Calculated properties

Q: What does r2SCAN give for orthorhombic Al₂Ni₃La₃ in Pnma?
A: The calculated band-gap energy is 0.00 eV.

Task: estimate the r2SCAN result for a neutral rhodium monovacancy (V(Rh)) in cubic Laves phase Rh₂Y (Rh-rich).
Answer: unrelaxed formation energy E_f 2.48 eV and ΔM_net 0.0 μ_B

Task: estimate the PBEsol result for orthorhombic Hf₂N₂Se in Immm.
Answer: bulk modulus 137 GPa

Task: estimate the r2SCAN result for tetragonal Zn₄AuNi₅ in P4/mmm.
Answer: closest Ni–Zn contact distance 2.44 Å and closest Ni–Au contact distance 2.66 Å

Q: What does PBEsol give for tetragonal SnScMg₂ in P4/mmm (remark: without LO-TO splitting)?
A: The highest optical phonon frequency at Γ is 270 cm⁻¹.

Q: What does r²SCAN+rVV10 give for orthorhombic InBiS₃ in Ama2 (remark: elastically unstable)?
A: The calculated density is 5.55 g cm⁻³.

Task: estimate the PBE+U result for orthorhombic MoBr₃ in Pmmn.
Answer: ΔHf -0.76 eV/atom
As measured, MoBr3 (phase not stated) has a formation enthalpy of -284 kJ/mol, or -0.736 eV/atom (298 K).

Q: What does r²SCAN+rVV10 give for monoclinic C₉H₉N₅O₃ in Cc?
A: The C11 is 21.1 GPa, the C12 is 17.4 GPa, the C13 is 10.2 GPa, the C22 is 28.7 GPa, the C23 is 15.4 GPa and the C33 is 31.5 GPa.

Task: estimate the r2SCAN result for tetragonal GaIn₂YN₄ in P4̄2m.
Answer: calculated density 6.129 g cm⁻³, mean NN distance 2.065 Å, a 4.972 Å, cell length c 4.869 Å and ⟨dNN⟩ (Ga site, 4-fold coordination) 1.989 Å

Q: What does r²SCAN+rVV10 give for cubic Bi₄Au₃La₃ in I4̄3d (at 600 K)?
A: The cubic-to-harmonic force ratio in percent at classical thermal displacements is 28, the four-phonon scattering as a percentage of all scattering of heat-carrying phonons is 8 and the tunnelling contribution as a percentage of thermal conductivity is 16.

Q: What does PBEsol give for hexagonal IrTaGe in P6̄m2?
A: The electronic density of states near the Fermi level (within about 0.2 eV) is 0.272 states/eV per atom, the unscreened plasma energy averaged over polarisation directions is 3.824 eV, the Drude plasma frequency for light polarized in the basal plane is 3.908 eV, the c-axis unscreened plasma energy is 3.650 eV, the direction-averaged ρλ is 20.76 10⁻¹⁶ Ω m² and the in-plane ρ0 × λ (⊥ c) is 21.04 10⁻¹⁶ Ω m².

Task: estimate the r2SCAN result for orthorhombic Sn₃Pd₂La₃ in Cmcm.
Answer: CIE L* 74, a* value 0.00, yellowness (b*) 3 and chroma C* 3

Q: What does r2SCAN give for orthorhombic Pb₄Sn₃Si₃ in Imm2?
A: The calculated density is 6.468 g cm⁻³, the mean NN distance is 2.717 Å, the a is 4.446 Å, the lattice constant b is 4.476 Å, the cell length c is 32.75 Å and the ⟨dNN⟩ (Pb site, 4-fold coordination) is 2.875 Å.

Task: estimate the r²SCAN with spin–orbit coupling result for orthorhombic SnHgCu₂Se₂S₂ in Fmm2 (remark: The undoped crystal's own electrons and holes change the coefficient by 10 μV/K or more up to 10¹⁹ per cm³ at 300 K, up to 10²⁰ at 600 K and up to 10²⁰ at 900 K, and the second set's often at heavier doping and lower temperature too. Those values, of which some even have their sign reversed, hang on the gap, and on giving electrons and holes the same relaxation time. r2SCAN usually makes a gap too narrow. HSE06 gives these bands a gap of 0.54 eV).
Answer: σcc/τ at zero doping and T = 300 K 0.47 ×10¹⁸ per Ω m s, σcc/τ at zero doping and T = 600 K 1.9 ×10¹⁸ per Ω m s and σcc/τ at zero doping and T = 900 K 3.9 ×10¹⁸ per Ω m s

Task: estimate the r²SCAN with HSE06 band edges result for lithium substituting for zinc (Li(Zn)) in tetragonal Zn₄CdSe₅ in I4̄m2 (site 4e at 0 0 0.39, in the growth that favours it most).
Answer: defect formation energy at the valence band maximum (q = +1) 1.30 eV, defect formation energy at the valence band maximum (q = 0) 1.03 eV and defect formation energy at the valence band maximum (q = -1) 1.11 eV

Q: What does r2SCAN give for hexagonal Bi₃Zn₃Zr₁₀ in P6̄2m?
A: The abs(CQ) for Bi is 230 MHz and the frequency of the uppermost Bi NQR line is 36.9 MHz.